r2SCAN predicts that Bi4B6O15 (C2/c) has a cell volume V of 1031 Å³ and a number of atoms in the cell of 100.
r2SCAN gives SrBi2 (Cmcm) a cell volume V (Z = 4) of 409.1 Å³.
PBEsol gives Co (Fd-3m) a cell volume V of 262.6 Å³ and a number of atoms in the cell of 24.
r2SCAN predicts that Fe3Si2 (R-3m) has a cell volume V (hexagonal axes) of 381.3 Å³ and a number of atoms in the cell of 30.
r2SCAN gives Ta6W (Cmmm) a cell volume V of 256.3 Å³ and a number of atoms in the cell of 14.
r2SCAN predicts that Sr3CaTiO6 (I4mm) has a cell volume V (Z = 2) of 323.0 Å³ and a volume per atom of 14.68 Å³.
r2SCAN predicts that LiAgO2 (P42/mmc) has a cell volume V of 92.88 Å³ and a number of formula units Z of 2.
PBEsol predicts that NaCu3O2 (R-3m) has a cell volume V (hexagonal axes, 18 atoms) of 257.4 Å³ and a volume per atom of 14.30 Å³.
MACE-MPA-0 (machine-learned potential) predicts that Fe2PtCo6 (C2/m) has a cell volume V (18 atoms) of 213.1 Å³ and a volume per atom of 11.84 Å³.
r2SCANh predicts that Ta2VO6 (P42/mnm) has a cell volume V of 207.2 Å³ and a number of formula units Z of 2.
PBE predicts that BaFeNiAs2 (I-4m2) has a cell volume V (Z = 2) of 204.9 Å³.
r2SCAN gives NiZn2Ga (P63/mmc) a cell volume V of 109.7 Å³ and a number of atoms in the cell of 8.
r2SCAN predicts that TmSnGe (Cmcm) has a cell volume V of 274.1 Å³ and a number of formula units Z of 4.
SevenNet-l3i5 (machine-learned potential) gives WFe3Si2 (P4/mmm) a cell volume V of 70.60 Å³, a number of atoms in the cell of 6 and a volume per atom of 11.77 Å³.
r2SCAN+rVV10 gives CaZn2P2 (P-3m1) a cell volume V of 93.95 Å³, a number of atoms in the cell of 5 and a volume per atom of 18.79 Å³.
WC predicts that TiRuCN (P3m1) has a cell volume V of 39.79 Å³, a number of formula units Z of 1 and a volume per atom of 9.948 Å³.
EAM (force field) gives bcc Ta a cell volume V of 36.02 Å³, a number of atoms in the cell of 2 and a volume per atom of 18.01 Å³.
PBEsol predicts that Zr4N4TeSe (C2/m) has a cell volume V of 625.8 Å³, a number of formula units Z of 4 and a volume per atom of 15.64 Å³.
PBEsol gives Rh8Al5Ga3 (R3) a cell volume V (hexagonal axes) of 658.3 Å³, a number of formula units Z of 3 and a volume per atom of 13.71 Å³.
r2SCAN gives SrPtCd6 (P4/mmm) a cell volume V of 198.6 Å³ and a number of atoms in the cell of 8.
TM gives YGaO2Se (P4mm) (remark: doubtful: the cell isn't fully relaxed) a cell volume V of 81.89 Å³, a number of atoms in the cell of 5 and a volume per atom of 16.38 Å³.
CHGNet 0.3.0 (machine-learned potential) gives CuPt (P4/mmm) a cell volume V (Z = 1) of 27.82 Å³.
r2SCAN+U+rVV10 predicts that Tl3Mn2Cl7 (I4/mmm) has a cell volume V (24 atoms) of 635.0 Å³.
r2SCAN predicts that La2C2Te (C2/c) has a cell volume V (Z = 4) of 480.4 Å³ and a volume per atom of 24.02 Å³.
r2SCAN predicts that Mg3ZnS4 (P3m1) has a cell volume V of 174.6 Å³ and a number of atoms in the cell of 8.
r2SCAN gives SrZn3Ga2 (C2/m) a cell volume V of 468.7 Å³ and a number of formula units Z of 4.
r2SCAN predicts that ScFe5Ga7 (Imm2) has a cell volume V of 368.9 Å³, a number of formula units Z of 2 and a volume per atom of 14.19 Å³.
HSE06 gives CdZnS2 (P-4m2) a cell volume V of 180.7 Å³, a number of formula units Z of 2 and a volume per atom of 22.59 Å³.
PBEsol predicts that Ta2SnPbS4 (P-6m2) has a cell volume V (Z = 2) of 333.2 Å³.
PET-OMAD-S (machine-learned potential) gives InAl2P2As (P3m1) a cell volume V of 136.8 Å³ and a number of formula units Z of 1.
r2SCAN+U+rVV10 gives Fe(OH)2 (P-3m1) a cell volume V (5 atoms) of 41.20 Å³ and a volume per atom of 8.240 Å³.
HSE06 predicts that Ge4Sn3C (Pm) has a cell volume V of 190.2 Å³ and a number of atoms in the cell of 8.